r²SCAN+rVV10 run on NaHgSbSe3 [P2_13] finished: binding energy of the indirect exciton with the ions' screening = 0.1069 eV, binding energy of the lowest exciton with the ions' screening = 0.1069 eV, radius of the lowest exciton with the ions' screening = 8.5 Å, phonon energy under which nine tenths of the ions' screening lies = 28 meV, share by which the ions weaken the lowest exciton's binding = 32 %, ratio of the direct exciton's binding energy to the energy of the highest polar phonons = 3.99
Pollmann-Büttner model on r²SCAN+rVV10, with the ions' screening, across the indirect gap run on Sn2(BO3)Cl [P321] finished: binding energy of the indirect exciton with the ions' screening = 0.1706 eV